Calculated properties

At the r2SCAN+rVV10 level, monoclinic Pd<sub>7</sub>Se<sub>2</sub>(100) on top of rhombohedral NaRhO<sub>2</sub>(0001) shows a shortest interfacial contact distance of 2.93 Å.

At the r2SCAN+rVV10 level, the Ta-Rh-Ni-Cu compound TaRhNiCu (#119) shows an E<sub>form</sub> of -0.4 eV atom⁻¹.

According to DFT-HSE06, GeSi<sub>3</sub>O<sub>8</sub> (#154) has a calculated energy gap of 7.0 eV.

At the DFT-r2SCAN level, the Lu-Co-Ru compound Lu<sub>2</sub>Co<sub>15</sub>Ru<sub>2</sub> (#194) shows a net spin moment of 1.5 μ_B/atom.

According to r2SCAN+U, colquiriite-type LiCaNiF<sub>6</sub> has an average on-site force constant of Li of 55 N/m, an average on-site force constant of Ca of 135 N/m, an average on-site force constant of Ni of 399 N/m and an average on-site force constant of F of 114 N/m.

At the DFT-r2SCAN level, the Ta-Pd-Zn compound TaPd<sub>12</sub>Zn<sub>3</sub> (#123) shows an electric field gradient V<sub>zz</sub> at Ta of -1.66 ×10²¹ V/m², an EFG asymmetry parameter η at the Ta site of 0.00, a magnitude of C<sub>Q</sub>(Ta) of 127 MHz and a highest pure quadrupole resonance frequency of tantalum of 27.3 MHz.

According to DFT-HSE06, SrPdSi (strontium palladium silicide) (#194) has an E<sub>form</sub> of -0.7 eV atom⁻¹.

At the DFT-r2SCAN level, EuMgSi (Pnma) shows an average QTAIM atomic volume of Eu of 22.0 Å³, an average QTAIM atomic volume of Mg of 7.7 Å³ and an average QTAIM atomic volume of Si of 41.5 Å³.